## MgIrIn [Pmmm]
r2SCAN meta-GGA results
states at the Fermi level: 0.30 per eV per atom

## Bi4Te3 [R-3m]
r2SCAN+rVV10 results
states at the Fermi level: 0.042 per eV per atom

## TiNbRh2 [P4/mmm]
r2SCAN meta-GGA results
states at the Fermi level: 0.40 per eV per atom

## Mn3SnC [Pm-3m]
r2SCAN meta-GGA results
states at the Fermi level: 0.77 per eV per atom

## Nb2NiGe2 [C2/m]
r2SCAN meta-GGA results
states at the Fermi level: 0.21 per eV per atom

## TaNb12In3 [Pmmm]
r2SCAN meta-GGA results
states at the Fermi level: 1.08 per eV per atom

## Dy2Al [Pnma]
r2SCAN meta-GGA results
states at the Fermi level: 0.75 per eV per atom

## GeAs [R3m]
r2SCAN+rVV10 results
states at the Fermi level: 0.022 per eV per atom

## MnFe3As4 [Pm]
r2SCAN meta-GGA results
states at the Fermi level: 0.29 per eV per atom

## La3HfPd12 [P4/mmm]
r2SCAN meta-GGA results
states at the Fermi level: 0.21 per eV per atom

## Ba4BiSe2 [I41/amd]
r2SCAN+rVV10 results
states at the Fermi level: 0.42 per eV per atom

## La2InSn [Amm2]
r2SCAN meta-GGA results
states at the Fermi level: 0.52 per eV per atom

## SrMgZnAl2 [Imm2]
r2SCAN meta-GGA results
states at the Fermi level: 0.35 per eV per atom

## Y2IrPdGa4 [Amm2]
r2SCAN meta-GGA results
states at the Fermi level: 0.48 per eV per atom

## Sr3Mg9Ag2 [Immm]
r2SCAN meta-GGA results
states at the Fermi level: 0.60 per eV per atom

## Y8CoIr2 [C2/m]
r2SCAN meta-GGA results
states at the Fermi level: 0.87 per eV per atom